Computed values

[DFT-r2SCAN] WAlCN [Pnnm]: density = 10.48 g/cm³, cohesive energy = 6.53 eV/atom
[DFT-HSE06] MgBe2Se3 [Cc], (010)-oriented surface, t_film = 11.5 Å: surface electron affinity = 2.7 eV
[r²SCAN+rVV10] C13H10ClNO3S [P-1]: nearest neighbours (H–N) = 1.02 Å, nearest neighbours (C–H) = 1.08 Å, nearest neighbours (C–O) = 1.22 Å, nearest neighbours (C–C) = 1.38 Å, nearest neighbours (O–S) = 1.44 Å, nearest neighbours (C–Cl) = 1.73 Å
[DFT-r2SCAN] Zr5Mn4Pt [P4/mmm]: nearest neighbours (Zr–Pt) = 2.88 Å, nearest neighbours (Zr–Mn) = 2.89 Å
[HSE06+SOC] BiTeSe [C2/m]: undoped Seebeck coefficient (third, 300 K) = -58 μV/K, undoped Seebeck coefficient (third, 600 K) = 100 μV/K, undoped Seebeck coefficient (third, 900 K) = 147 μV/K
[DFT-r2SCAN] Fe2ZnC [R3m]: width of hyperbolic range = 0.00 eV, mean interband ε2 from 800 to 2500 nm = 20
[DFT-r2SCAN] Sc3FeAl3Ge2 [P-62m] (remark: metallic, and in good metals electrons carry most of the heat): bulk over shear modulus = 1.23, longitudinal sound speed = 6.88 km/s, transverse sound speed = 4.29 km/s, mean sound speed = 4.73 km/s, Debye temperature = 548 K, minimum lattice thermal conductivity = 1.3 W/(m K)
[DFT-r2SCAN] MgAgAs-type LuNiSb: highest polar longitudinal frequency = 203 cm-1